Simulation summary

rubidium magnesium plutonium chloride RbMg2PuCl8 [P-1, No. 2]
functional: r2SCAN+rVV10 shifted to the HSE06 gap
direct optical absorption onset E_onset at 1 μm⁻¹: 5.72 eV
calculated absorption edge offset above Eg: 2.08 eV
direct optical absorption onset E_onset at 10 μm⁻¹: 6.14 eV
α_dir(589 nm): 0.00 per μm
ideal solar cell efficiency for a 0.5 μm thick absorber with direct absorption only: 0.1 %

RbLaTe2O8 [C2/c, No. 15]
functional: r2SCAN shifted to the HSE06 gap
direct optical absorption onset E_onset at 1 μm⁻¹: 4.43 eV
calculated absorption edge offset above Eg: 0.41 eV
direct optical absorption onset E_onset at 10 μm⁻¹: 4.83 eV
α_dir(589 nm): 0.00 per μm
ideal solar cell efficiency for a 0.5 μm thick absorber with direct absorption only: 0.0 %

Ra2AlCmO5 [P21/m]
functional: r2SCAN shifted to the HSE06 gap
direct optical absorption onset E_onset at 1 μm⁻¹: 4.25 eV
calculated absorption edge offset above Eg: 0.40 eV
direct optical absorption onset E_onset at 10 μm⁻¹: 5.55 eV
α_dir(589 nm): 0.00 per μm
ideal solar cell efficiency for a 0.5 μm thick absorber with direct absorption only: 0.0 %

C14H10FNO2 [P2_1, No. 4]
functional: r2SCAN+rVV10 shifted to the HSE06 gap
direct optical absorption onset E_onset at 1 μm⁻¹: 3.82 eV
calculated absorption edge offset above Eg: 0.34 eV
direct optical absorption onset E_onset at 10 μm⁻¹: 3.83 eV
α_dir(589 nm): 0.00 per μm
ideal solar cell efficiency for a 0.5 μm thick absorber with direct absorption only: 0.2 %